Calculated properties

1. PSF3 (P-3m1, No. 164): the Bethe-Salpeter equation for an X-ray absorption spectrum (on r²SCAN's bands) BSE absorption cross-section at the first P K-edge peak 1.072 Mb